DFT results

* gamma-Sr2GeSe4: r²SCAN cell volume 824.3 Å³, number of formula units Z 4, volume per atom 29.44 Å³
* rhombohedral Cr2Se3 (R-3): GGA-PBEsol unit cell volume (hexagonal axes) 579.5 Å³, number of formula units Z 6
* Hf2Sn2S7Te (Cm): r²SCAN conventional cell volume 593.0 Å³, number of atoms in the cell 24
* Li4S3O (P3m1): GGA-PBE volume of the conventional unit cell (8 atoms) 116.6 Å³
* Fe3Pt2Pd5 (P4/mmm): DFT-LDA (remark: doubtful) unit cell volume 134.7 Å³, number of formula units Z 1
* Na4Li3Ba8AgTe8F8 (P-42m): r2SCAN+rVV10 unit cell volume (Z = 1) 821.4 Å³
* RhIn (P213): HSE conventional cell volume (Z = 4) 135.5 Å³
* TaNb3As2N2 (Pmm2): DFT-LDA cell volume 109.5 Å³, number of atoms in the cell 8
* FrZnBr3 (C2/m): r2SCAN+rVV10 unit cell volume 706.8 Å³, number of atoms in the cell 20
* CaBeGe2As4 (I-4): B3LYP unit cell volume (16 atoms) 402.1 Å³, volume per atom 25.13 Å³
* CaCuP (P63/mmc): r2SCAN+rVV10 unit cell volume 108.7 Å³, number of formula units Z 2
* Mn2IrRh2PtAlGa (I212121): GGA-PBEsol volume of the conventional unit cell (32 atoms) 435.5 Å³
* Cu2InAl3 (Fmm2): vdW-DF volume of the unit cell (24 atoms) 413.9 Å³
* A15 Nb3Ga: GGA-PBE volume of the conventional unit cell 139.1 Å³, number of formula units Z 2
* HgZnSeTe (R3m): MACE-MPA-0 (machine-learned potential) unit cell volume (hexagonal axes) 363.0 Å³, number of atoms in the cell 12, volume per atom 30.25 Å³
* Mg2RuPt (Fm-3m): r²SCAN cell volume 241.0 Å³, number of formula units Z 4